Calculated properties

Crystal; Space group; Case; Method; Remark; Result
WPd7Pt4; P-1; -; r2SCAN meta-GGA; -; "EFG tensor eigenvalue Vzz for W -12.5 ×10²¹ V/m²; ηQ(W) 0.78"
YPd3 on 6H-SiC(000-1); -; -; r2SCAN meta-GGA; -; interface energy E_int 1.10 J/m^2
Au2POF5; Imm2; on the lattice of Ag2POF5; PBEsol+D3(BJ); -; calculated bandgap energy 0.86 eV
rhombohedral BaTiO3; -; -1.6% uniaxial strain parallel to [1-100]; rigid-ion Morse (force field); doubtful; "strain energy 2.606 meV/atom; uniaxial normal stress (compression negative) -4.022 GPa"
Cs2PbCl2IBr; Fmm2; -; HSE06 hybrid DFT; -; mean atomic volume 43.9 Å^3/atom
TiO; P-6m2; -; vdW-DF-cx; -; electronic DOS in a window of about ±0.4 eV centered on the Fermi energy 0.099 states/eV per atom
Eu2VSbO7; Ima2; -; r2SCAN meta-GGA; -; total DOS at the Fermi energy calculated with SOC 0.88 per eV per atom
Cu2HgSiSe2Te2; Fmm2; -; GGA-PBEsol; -; mean atomic volume 24.6 Å^3/atom
CsCdBi; P4/nmm; -; optB88-vdW; -; electronic DOS in a window of about ±0.2 eV centered on the Fermi energy 0.152 states/eV per atom
ScInAl2N4; C2/m; under biaxial strain of +1.6% in the (100) plane; DFT-LDA; -; calculated min. direct gap 2.065 eV
InWN3; P21/m; -; GGA-PBEsol; without LO-TO splitting; top zone-centre optical mode 925 cm⁻¹
Sr3In7Ga4; C2/m; -; r2SCAN meta-GGA; -; mean atomic volume 25.7 Å^3/atom
Ba2Fe2Ge2N; C2/m; -; r2SCAN meta-GGA; -; "crystallographic density Dx 5.78 g/cm^3; E_hull (compound itself excluded from the hull) 7 meV/atom; cohesive energy 4.22 eV atom⁻¹; total DOS at the Fermi energy 0.40 per eV per atom"
CaAl2TiO6; C2/c; -; r2SCAN meta-GGA; -; "Al–O nearest-neighbor distance 1.79 Å; Ti–O nearest-neighbor distance 1.82 Å; Ca–O nearest-neighbor distance 2.37 Å"
skutterudite CeFe4As12; -; -; r2SCAN meta-GGA; -; "logarithmic volume derivative of the magnetic moment 7.22; incompressibility K 126 GPa"
Mg2IrAg; Fm-3m; -; r2SCAN meta-GGA; -; "C_abs/V of a small sphere in water (400–700 nm) 23 μm²/μm³; C_abs/V of a small sphere in water (700–1350 nm) 3.9 μm²/μm³"
CaICl; C2/m; -; r²SCAN+rVV10; -; "E_hull 21 meV/atom; cohesive energy 3.97 eV atom⁻¹; crystallographic density Dx 3.28 g/cm^3; spin-orbit-corrected formation energy per atom -2.298 eV atom⁻¹"
BaCoNiGe2; I-4m2; -; r2SCAN meta-GGA; -; density of electronic states at εF 0.40 per eV per atom
(010)-oriented Cd31SnSe24S8 surface; P1; -; r2SCAN meta-GGA; -; specific surface energy 0.31 J/m^2
AgSbS; Pnma; -; r²SCAN+rVV10; -; "average phonon frequency 142 cm⁻¹; Debye temperature θD from the average phonon frequency 272 K; maximum phonon gap 69 cm⁻¹; zero-point energy 26.3 meV/atom; isochoric specific heat capacity (298 K) 0.271 J g⁻¹ K⁻¹"
Sn3MgSSe3; R3m; -; vdW-DF2; doubtful: the cell's symmetry or starting geometry may have kept it from a lower structure; calculated min. direct gap 1.128 eV
Li2Lu2Y4N7; R-3m; spin-orbit: if heavy; the Boltzmann equation for a metal (r²SCAN, scaled by Ziman's formula, with PBEsol's spin-orbit correction); -; r2SCAN Ziman electron-phonon resistivity at 77 K, SOC-corrected where applicable 4.04 μΩ-cm
MgFeSn4; I4/mcm; -; r²SCAN + spin-orbit coupling; -; "magnetocrystalline anisotropy energy per unit volume 0.69 MJ/m³; magneto-crystalline anisotropy energy E_MCA 0.57 meV per magnetic atom"
NbAg5; P4/mmm; -; HSE06 hybrid DFT; -; calculated bandgap energy 0.00 eV